r2SCAN run on Mg2CdZnS4 (I-42m) finished: n (E ⊥ c) = 2.142, refractive index for polarisation parallel to the c-axis = 2.110
r2SCAN run on TiSi2/AlGaSb2(110) interface finished: interfacial energy γ = 1.31 J/m^2
r2SCAN+rVV10 shifted to the HSE06 gap run on Na4SnTe4 (P212121) finished: index of refraction for a-polarized light (589 nm) = 2.93, refractive index along the b axis at 589 nm = 3.00, refractive index n in the crystallographic c direction at λ = 589 nm = 2.95
r2SCAN+rVV10 run on Mg3PtGa3Ge2 (P-62m) finished: average DOS within approximately ±0.2 eV of the Fermi level = 0.167 states/eV per atom
r2SCAN run on LaCu2AsN (Cmcm) finished: elastic constant C44 = 67.5 GPa, elastic constant C55 = 70.3 GPa, elastic constant C66 = 50.6 GPa
r2SCAN run on Ta2B/InGaAs2(001) interface finished: interfacial energy γ = 1.44 J/m^2
PBEsol run on PtNiCu2 (I-4m2), Co substituting for Cu (site 1 of 2), 10% Co (remark: doubtful: the average over energy may be far from the value at the Fermi level itself, and can even change the other way) finished: average DOS within approximately ±0.4 eV of the Fermi level = 1.063 states/eV per atom
r2SCAN run on double perovskite Ba2ZnOsO6 finished: crystallographic density D_x = 7.85 g cm⁻³, signed distance to the hull of all other phases (positive above) = -14 meV per atom, E_coh = 5.22 eV per atom, density of states at the Fermi level = 0.54 per eV per atom
r2SCAN+SOC run on IrSbP (P21/c), n-type carriers (remark: The undoped crystal's own electrons and holes change the coefficient by 10 μV/K or more up to 10¹⁸ per cm³ at 900 K, and the second set's often at heavier doping and lower temperature too. Those values hang on the gap, and on giving electrons and holes the same relaxation time. r2SCAN usually makes a gap too narrow. HSE06 gives these bands a gap of 1.39 eV) finished: S (900 K, doping 1e+18 cm⁻³) = -291 uV/K, S (900 K, doping 1e+19 cm⁻³) = -573 uV/K, S (900 K, doping 1e+20 cm⁻³) = -386 uV/K, S (900 K, doping 1e+21 cm⁻³) = -198 uV/K
HSE06 run on Li3HfTa2Ir3Ga2Si (Imm2) finished: calculated band gap = 1.70 eV
r2SCAN run on BaCr2As2O8 (P1) finished: magnetic moment = 0.61 μ_B/atom
r2SCAN run on K3EuSi3O8(OH)2 (Pnma) finished: calculated band gap = 0.79 eV
r2SCAN run on Na2Au2Sn (C2/c) finished: atomic volume = 23.5 A^3/atom
r2SCAN+rVV10 run on (001) TlBi7O8Cl8 surface (P4mm) finished: surface energy per unit area = 0.20 J/m^2
rVV10 run on Ge2NiF6 (P-3) (remark: doubtful: the cell may not be fully relaxed) finished: wavenumber of the lowest-lying optical phonon at the Brillouin zone centre (negative if imaginary) = -39.69 1/cm
r2SCAN+rVV10 run on LaBiS3 (P21/m), T = 600 K finished: cubic-to-harmonic force ratio in percent at classical thermal displacements = 26, percentage contribution of four-phonon processes to the scattering of heat-carrying phonons = 14, coherence contribution to lattice thermal conductivity in percent = 27